First-principles data

DFT-r2SCAN predicts that In₃NbTi₄ (I4/mmm) has a field gradient Vzz (Ti) of -2.77 ×10²¹ V/m², a field gradient's asymmetry (Ti) of 0.25, a quadrupole coupling size (Ti) of 16.5 MHz, a highest NQR line (Ti) of 3.52 MHz, a field gradient Vzz (Nb) of 1.83 ×10²¹ V/m² and a field gradient's asymmetry (Nb) of 0.00.
DFT-r2SCAN predicts that RhZr₄Si (I422) has a field gradient Vzz (Si) of 3.08 ×10²¹ V/m² and a field gradient's asymmetry (Si) of 0.00.